Computed values

formula; space group; case; theory; remark; result; observed
BaAg3Sn; I4mm; (100) surface, 7.4 Å film; DFT-HSE06; doubtful: it includes the strain energy of another functional's geometry; surface energy γ 0.7 J/m^2; -
trigonal CaSnTeO6; P312; -; DFT-r2SCAN; -; "refractive index for light polarized perpendicular to the c axis 1.887; refractive index for light polarized along the c axis 1.712"; -
perovskite strontium hafnium sulfide; Pnma; -; DFT-r2SCAN; -; bulk modulus 79 GPa; -
δ-molybdenum mononitride; P63mc; -; AM05; -; heat of formation -0.5 eV atom⁻¹; MoN (phase not stated): formation enthalpy -70 kJ/mol